| crystal | space group | method | nearest neighbours (Au–Au) [Å] | nearest neighbours (Ag–Au) [Å] | nearest neighbours (Ca–Au) [Å] |
|---|---|---|---|---|---|
| CaAgAu4 | F-43m | r²SCAN | 2.75 | 3.23 | 3.24 |